DFT results

compound; symmetry; theory; remark; total magnetic moment [μB per formula unit]
LaBiRu2O7; Imma; r²SCAN; -; 0.04
zircon-type gadolinium(III) arsenate; -; r²SCAN; other calculations of this phase find no net moment; 7.00
Cd2Al2O5; R3m; r²SCAN; -; 0.00
MnGaAl2As4; I-42m; r²SCAN; -; 4.0
Mo3Se2S20; P1; r2SCAN+rVV10; -; 0.00
CuNbO3(CO2); P2_1; r2SCAN+rVV10; -; 0.00
NaCaCrF6; P6_322; r2SCAN+U; the magnetic order is undecided; 3.00
Cs2VS3; Cmcm; r2SCAN+rVV10; the magnetic order is undecided; 1.00
Ti3Re2O10; P4_2/mnm; r2SCAN+U; -; 0.00
Cs4CaSb2; R-3m; PBE; -; 0.00
NaF3; P-3c1; r²SCAN; -; 0.00
BaCoOS; Cmcm; r²SCAN; -; 0.00
Cd3CoO5; P4/nmm; r2SCAN+U; -; 0.00
TiNb2CrN4; R3m; HSE12s; another spin order may be lower; 2.77
RhCuH2; P3m1; r²SCAN; -; 0.00
AlNOF4; Pc; r2SCAN+rVV10; -; 0.00
stannic sulfide; I-42d; r²SCAN; -; 0.00
Tl2V3O7; Cm; r2SCAN+U; the magnetic order is undecided; 0.00
TiVO3; R3c; r²SCAN; -; 0.00
D03 Ni3Sb; -; r²SCAN; -; 0.00
NbOs3; P63/mmc; r²SCAN; -; 0.00
stillwellite-type BaBAsO5; -; r²SCAN; -; 0.00
UAg2Ge2; I4/mmm; LDA; other calculations of this phase find no net moment; 2.61
Ba3Hf2O7; I4/mmm; r²SCAN; -; 0.00